compound, space group, case, theory, result
Mg2HgCdS4, "I-42m, #121", temperature: 300, Boltzmann equation in the hybrid HSE06, "average lattice thermal conductivity at room temperature from the Boltzmann transport equation (HSE06) 4.98 W m⁻¹ K⁻¹; min. principal κL (300 K, BTE, HSE06) 3.00 W m⁻¹ K⁻¹; κL anisotropy (max/min) at room temperature from the HSE06 phonon BTE 1.99; HSE06 mean relative line width of the phonon modes at room temperature from the Peierls-Boltzmann equation 2.03 %; coherence fraction κC/κL at room temperature (HSE06, BTE) 2.53 %"
Sc3In3HfSe8, "R-3m, #166", -, HSE06, calculated Eg 0.41 eV
AuScTe2, "P-421m, #113", -, HSE06, high-frequency dielectric constant 13.8; refractive index n 3.72; Δn 0.352; reflectivity below the band gap 0.332; optical polarizability 19.8 Å³ per formula unit
K2NaInF6, Fm-3m, -, r²SCAN shifted to the HSE06 gap, "E_onset (direct absorption, α = 10/μm) 8.38 eV; direct absorption coefficient at 589 nm 0.00 per μm; limiting efficiency of a 0.5-micrometre-thick solar cell based on the direct absorption spectrum 0.0 %"